Computed values

Formula; Space group; Case; measured; Method; Remark; Result
TiNbSi; Pnma, No. 62; -; -; r²SCAN; -; ρλ along the worst axis 25.4 ×10⁻¹⁶ Ω m²
Ni3CuN; Pm-3m, No. 221; -; -; r²SCAN; -; total magnetic moment per atom 0.20 μB/atom
CdZn4Se5; R3m, No. 160; for T = 300 K; -; r²SCAN; -; "intragranular κ_lat along the a axis (grain size 100 nm) 4.9 W/(m·K); single-grain lattice thermal conductivity κ_l (b axis, 100 nm grain) 4.9 W/(m·K); lattice thermal conductivity κ_L of an individual 100 nm crystallite along the c axis 2.1 W/(m·K)"
Nd2Zr2O7 (neodymium zirconate); Fd-3m, No. 227; -; density = 6.34 g/cm³; r²SCAN; 4f levels left out; "E_above_hull 0.0 meV/atom; density 6.30 g/cm3"
La4Ni3Ge; Pmm2, No. 25; -; -; r²SCAN; -; "absorptive part of the interband relative permittivity at 3 eV 14; absorptive part of the interband relative permittivity at 5 eV 7.1"
AuSiAs; C2; -; -; r²SCAN; -; "ratio of bulk to shear moduli (K/G) 1.99; longitudinal elastic wave velocity (v_l) 4.24 km s⁻¹; shear-wave speed c_s 2.33 km s⁻¹; average sound velocity 2.59 km s⁻¹; Debye temperature θ_D 281 K; minimum lattice contribution to the thermal conductivity 0.66 W/(m·K)"
CuScS2; P3m1, No. 156; for T = 300 K; -; r²SCAN; -; "phonon thermal conductivity (κ_ph) 4.4 W/(m·K); lattice thermal conductivity κ_l in the absence of isotopic disorder 4.4 W/(m·K); lattice thermal conductivity κ_L for 100 nm grains 2.6 W/(m·K); thermal diffusivity due to phonons 2.1 mm²/s; isochoric heat capacity per unit volume 2.08 MJ/(m³ K); heat-capacity-weighted anharmonic linewidth (% of frequency) 3.3"
La2Ir9B6; P6/mmm, No. 191; -; -; r²SCAN; -; "plasma frequency ω_p 3.89 eV; v_F,rms 6.00 ×10⁵ m/s; λ × ρ_0 21.9 ×10⁻¹⁶ Ω m²; min. plasma freq. 3.35 eV; Drude plasma energy (maximum over directions) 4.13 eV; ρλ product along the best axis 19.9 ×10⁻¹⁶ Ω m²"
CuAg5In2; P4/mmm, No. 123; (112) face, slab: large; -; RPBE; relaxed again to a volume 8% larger than its try's; "E_ad of H using RPBE 0.18 eV; RPBE-calculated adsorption energy E_ads for CO -0.42 eV; ΔE(*H) − ΔE(*CO) (GGA-RPBE) 0.60 eV"
NdSF; P4/nmm; (100) surface, ending in half a plane of NdSF over NdSF, from the bulk band edges; -; HSE; 4f levels left out; surface EA 3.93 eV
Ir2NiGe; Fmmm, No. 69; -; -; r²SCAN; -; "stiffness coefficient c44 119 GPa; stiffness coefficient c55 115 GPa; stiffness coefficient c66 110 GPa"
Ba2LaCu2TaO8; P4/mmm, No. 123; (112) face; -; r²SCAN; -; surface energy 1.19 J/m²
InBPSb; R3m, No. 160; -; -; LDA; -; volume per atom 20.2 A^3/atom
BaPt2CuZn4; R-3m, No. 166; -; -; r²SCAN; -; "real part of the dielectric function at 633 nm -12; imaginary dielectric function ε_2(633 nm) 13"
Sr2Zn2O2SeS; P3m1, No. 156; Li_Sr, on the 1b lattice site, (x, y, z) = (1/3, 2/3, 0.49); -; r²SCAN with HSE06 band edges; further charges may be stable; "(0/−) level relative to the valence band maximum 0.28 eV; (0/−) level's depth below the conduction band minimum 2.81 eV"
Mn3Rh13; Im-3m, No. 229; (111) face; -; r²SCAN; -; workfunction 4.90 eV
C12H16CuN4O4; P21/c, No. 14; (011) face, terminated by H over 4 H (out of CH4), C (out of CH4) and C2H; -; r²SCAN+rVV10; -; "E_SS − E_V (filled surface states) 0.10 eV; mean in-plane tensile surface stress 0.2 N/m"
CdPtO2(OH)2; P21/c, No. 14; (100) face; -; r²SCAN+rVV10; perhaps lowered by a distortion; surface energy 1.30 J/m²
Zr4IrPt; P4/mcc, No. 124; -; -; r²SCAN; -; "stiffness coefficient c11 196 GPa; stiffness coefficient c12 162 GPa; stiffness coefficient c13 88.8 GPa; stiffness coefficient c33 217 GPa; stiffness coefficient c44 32.4 GPa; stiffness coefficient c66 22.4 GPa"
YRhPO; P4/nmm; -; -; r²SCAN; -; "⟨q_Bader⟩(Y) 2.14 e; ⟨q_Bader⟩(Rh) -0.26 e; ⟨q_Bader⟩(P) -0.46 e; ⟨q_Bader⟩(O) -1.42 e"
trigonal SiO2(01-11)/SrF2(110) interface; -; -; -; r²SCAN+rVV10; -; shortest nearest-neighbor distance across the interface 1.61 Å
ErMoO4Br; P-1; -; -; r²SCAN; 4f levels left out; "E_above_hull 0.0 meV/atom; density 5.55 g/cm3"
Na3ReO5; P3121, No. 152; -; -; r²SCAN; -; "E_above_hull 0.0 meV/atom; cohesive energy per atom 4.72 eV atom⁻¹; density 4.71 g/cm3; E_form (SOC) -1.937 eV atom⁻¹"
La2RuSn2; C2/m, No. 12; -; -; r²SCAN; -; "magnetic polarization J 0.035 T; spin polarization at E_F 20 %"